DFT results

Within r2SCAN meta-GGA, Sc2Zr3C4 (space group C2/m) is found to have a C44 of 107 GPa, a C55 of 106 GPa, a C66 of 134 GPa, a C15 of 1.9 GPa, a C25 of 6.5 GPa and a C35 of 6.7 GPa.

Within r2SCAN meta-GGA, CaSc2Se4 (space group Cmcm) is found to have a C11 of 130 GPa, a C12 of 39.0 GPa, a C13 of 35.4 GPa, a C22 of 106 GPa, a C23 of 46.6 GPa and a C33 of 108 GPa.

Within r²SCAN+rVV10, C2H4N8O2Rb2 (space group P21/c) is found to have a C11 of 28.2 GPa, a C12 of 29.5 GPa, a C13 of 18.2 GPa, a C22 of 52.2 GPa, a C23 of 20.7 GPa and a C33 of 51.6 GPa.

Within r2SCAN meta-GGA, Y2ScMgN (space group P4/mmm) is found to have a C11 of 149 GPa, a C12 of 26.9 GPa, a C13 of 58.4 GPa, a C33 of 150 GPa, a C44 of 71.9 GPa and a C66 of 55.1 GPa.

Within r2SCAN meta-GGA, Mn6NiPdN2 (space group P4/mmm) is found to have a C11 of 264 GPa, a C12 of 62.3 GPa, a C13 of 77.6 GPa, a C33 of 266 GPa, a C44 of 77.8 GPa and a C66 of 59.7 GPa.

Ba2Pt2InSn3 (space group Cm) was studied in r2SCAN meta-GGA, where its C44 equals 48.9 GPa, its C55 equals 20.1 GPa, its C66 equals 15.8 GPa, its C15 equals 0.2 GPa, its C25 equals 1.6 GPa and its C35 equals -0.5 GPa.

Within r2SCAN meta-GGA, HfTi5N4 (space group C2/m) is found to have a C11 of 420 GPa, a C12 of 109 GPa, a C13 of 135 GPa, a C22 of 429 GPa, a C23 of 116 GPa and a C33 of 375 GPa.

Within r2SCAN meta-GGA, Zr6GeBi2 (space group P-62m) is found to have a C11 of 187 GPa, a C12 of 91.2 GPa, a C13 of 70.7 GPa, a C33 of 175 GPa and a C44 of 62.0 GPa.

Within r2SCAN meta-GGA, Sc2AuGa2 (space group P4/mbm) is found to have a C11 of 185 GPa, a C12 of 74.0 GPa, a C13 of 65.3 GPa, a C33 of 151 GPa, a C44 of 72.3 GPa and a C66 of 75.7 GPa.

Within r2SCAN meta-GGA, EuAl (space group Pmmn) is found to have a C11 of 80.0 GPa, a C12 of 16.6 GPa, a C13 of 22.2 GPa, a C22 of 70.0 GPa, a C23 of 19.1 GPa and a C33 of 84.5 GPa.

C16H24Br2O8 (space group P-1) was studied in r²SCAN+rVV10, where its C11 equals 18.7 GPa, its C12 equals 10.8 GPa, its C13 equals 10.6 GPa, its C22 equals 22.4 GPa, its C23 equals 8.4 GPa and its C33 equals 27.0 GPa.

Y3Ni19B10 (space group C2/m) was studied in r2SCAN meta-GGA, where its C11 equals 328 GPa, its C12 equals 151 GPa, its C13 equals 183 GPa, its C22 equals 358 GPa, its C23 equals 126 GPa and its C33 equals 353 GPa.

NiV3(PO4)6 (space group P1) was studied in r²SCAN+U, where its C45 equals -4.0 GPa, its C46 equals -5.6 GPa and its C56 equals -8.4 GPa.

Within r2SCAN meta-GGA, BaMg4Ge3 (space group P4/mmm) is found to have a C11 of 117 GPa, a C12 of 17.4 GPa, a C13 of 24.5 GPa, a C33 of 99.3 GPa, a C44 of 46.8 GPa and a C66 of 42.5 GPa.

Within r²SCAN+rVV10, Ba3SrPd (space group Pmn21) is found to have a C11 of 27.4 GPa, a C12 of 7.6 GPa, a C13 of 7.0 GPa, a C22 of 24.6 GPa, a C23 of 5.3 GPa and a C33 of 28.9 GPa.

AuF4 (space group Fdd2) was studied in r2SCAN meta-GGA, where its C44 equals 9.1 GPa, its C55 equals 5.0 GPa and its C66 equals 32.3 GPa.

Within r2SCAN meta-GGA, Au5Ga (space group P21/m) (remark: elastically unstable) is found to have a C44 of 9.6 GPa, a C55 of 9.6 GPa, a C66 of 9.1 GPa, a C15 of 6.5 GPa, a C25 of 0.2 GPa and a C35 of 3.0 GPa.

Within r²SCAN+U, manganese selenite (MnSeO3) (space group Pnma) is found to have a C11 of 139 GPa, a C12 of 49.8 GPa, a C13 of 63.8 GPa, a C22 of 127 GPa, a C23 of 77.2 GPa and a C33 of 156 GPa.

Within r2SCAN meta-GGA, titanium(III) sulfide (Ti2S3) (space group Cc) is found to have a C44 of 63.9 GPa, a C55 of 62.4 GPa, a C66 of 63.5 GPa, a C15 of -0.3 GPa, a C25 of -1.0 GPa and a C35 of -0.8 GPa.

ZrVFe (space group Imma) was studied in r2SCAN meta-GGA, where its C11 equals 216 GPa, its C12 equals 57.9 GPa, its C13 equals 89.0 GPa, its C22 equals 244 GPa, its C23 equals 83.4 GPa and its C33 equals 173 GPa.

Within r2SCAN meta-GGA, Dy3Mn3Ga2Si (space group P-62m) is found to have a C11 of 134 GPa, a C12 of 40.2 GPa, a C13 of 56.2 GPa, a C33 of 130 GPa and a C44 of 78.2 GPa.

C8H40N4O16P4 (space group P21/c) was studied in r²SCAN+rVV10, where its C11 equals 44.5 GPa, its C12 equals 12.5 GPa, its C13 equals 14.6 GPa, its C22 equals 36.6 GPa, its C23 equals 9.1 GPa and its C33 equals 48.7 GPa.

La2Zn7Ga (space group P-4m2) was studied in r2SCAN meta-GGA, where its C11 equals 135 GPa, its C12 equals 30.7 GPa, its C13 equals 64.2 GPa, its C33 equals 101 GPa, its C44 equals 50.3 GPa and its C66 equals 31.9 GPa.

Within r2SCAN meta-GGA, Sr2AuO2F (space group R-3m) is found to have a C11 of 91.2 GPa, a C12 of 67.9 GPa, a C13 of 46.2 GPa, a C33 of 54.9 GPa, a C44 of 13.7 GPa and a C14 of -2.1 GPa.

Within r2SCAN meta-GGA, YIrPtGe2 (space group P4/nmm) is found to have a C11 of 223 GPa, a C12 of 127 GPa, a C13 of 137 GPa, a C33 of 197 GPa, a C44 of 56.2 GPa and a C66 of 75.9 GPa.

ScNb2Al4 (space group I4/mmm) was studied in r2SCAN meta-GGA, where its C11 equals 211 GPa, its C12 equals 95.8 GPa, its C13 equals 69.8 GPa, its C33 equals 221 GPa, its C44 equals 87.0 GPa and its C66 equals 121 GPa.

C8H8ClCuN2 (space group P-1) was studied in r²SCAN+rVV10, where its C24 equals 4.4 GPa, its C25 equals 4.9 GPa, its C26 equals 10.9 GPa, its C34 equals -0.7 GPa, its C35 equals 0.7 GPa and its C36 equals 0.6 GPa.

PtSeS (space group C2/m) was studied in r²SCAN+rVV10, where its C11 equals 34.8 GPa, its C12 equals 15.6 GPa, its C13 equals 20.1 GPa, its C22 equals 159 GPa, its C23 equals 51.0 GPa and its C33 equals 154 GPa.

Ba2Pd6BP (space group R-3m) was studied in r2SCAN meta-GGA, where its C11 equals 129 GPa, its C12 equals 81.5 GPa, its C13 equals 95.5 GPa, its C33 equals 124 GPa, its C44 equals 27.9 GPa and its C14 equals -6.2 GPa.

Within r²SCAN+U, La2CoGeO6 (space group P21/c) is found to have a C11 of 289 GPa, a C12 of 117 GPa, a C13 of 137 GPa, a C22 of 235 GPa, a C23 of 107 GPa and a C33 of 257 GPa.

Within r2SCAN meta-GGA, B8O (space group Cm) is found to have a C44 of 170 GPa, a C55 of 195 GPa, a C66 of 210 GPa, a C15 of 24.7 GPa, a C25 of -38.9 GPa and a C35 of -3.1 GPa.

La2FeSn4 (space group Amm2) was studied in r2SCAN meta-GGA, where its C11 equals 125 GPa, its C12 equals 27.3 GPa, its C13 equals 39.6 GPa, its C22 equals 114 GPa, its C23 equals 40.0 GPa and its C33 equals 83.8 GPa.